DFT results

A15 V3Si (Pm-3n, No. 223) by DFT-r2SCAN -> density of electronic states g(E) within roughly 0.2 eV on either side of the Fermi level 1.407 states/eV per atom
A15 InNb3 by DFT-PBEsol -> density of electronic states g(E) within roughly 0.2 eV on either side of the Fermi level 1.561 states/eV per atom
LaSe (Fm-3m), on the lattice of LaTe by DFT-PBE -> density of electronic states g(E) within roughly 0.2 eV on either side of the Fermi level 0.669 states/eV per atom, average Fermi velocity 6.794 10⁵ m/s
Zn5Sr (P6/mmm, No. 191) by DFT-PBEsol -> density of electronic states g(E) within roughly 0.2 eV on either side of the Fermi level 0.374 states/eV per atom, ħω_p (directional average) 6.007 eV, ab-plane unscreened plasma frequency 5.646 eV, c-axis Drude plasma frequency 6.671 eV, bulk resistivity × MFP, directional mean 12.24 10⁻¹⁶ Ω m², basal-plane resistivity scaling figure of merit (ρ0λ) 13.15 10⁻¹⁶ Ω m²